## Zr₃GeP in Cmcm, #63
DFT-r2SCAN results
formation energy: -1.06 eV/atom

## Sc₂NiAu in Fm-3m, #225
DFT-r2SCAN results
colour CIELAB (L*): 69
colour CIELAB (a*): -1
colour CIELAB (b*): 3
colour CIELAB (C*): 3

## SrSiF6 in R-3
PBE0 results
magnetic moment: 0.00 μB/atom

## NbMo in P4/nmm, #129
DFT-r2SCAN results
absorption of a small sphere in water (400 to 700 nm): 10 μm²/μm³
absorption of a small sphere in water (700 to 1350 nm): 3.8 μm²/μm³

## LiYMg₁₈Se₂₀ in P3m1, #156
r2SCAN+rVV10 results
density: 4.24 g/cm³
energy above competing phases: 22 meV/atom
cohesive energy: 3.81 eV/atom

## W₂MoSe₆ in P-6m2, #187
r2SCAN+rVV10 results
calculated band gap: 1.13 eV

## LaPt2Al in R-3m
DFT-PBEsol results
lowest optical phonon at the zone centre (negative if imaginary): 92.52 cm⁻¹
resistivity from phonons at 300 K (in the basal plane): 12.56 μΩ cm
resistivity from phonons at 300 K (along c): 23.87 μΩ cm
electron-phonon coupling constant λ: 0.341
electrons' mean free path at 300 K: 9.643 nm

## Zn₃AsPO₈ in P1, #1
DFT-r2SCAN results
formation energy: -1.85 eV/atom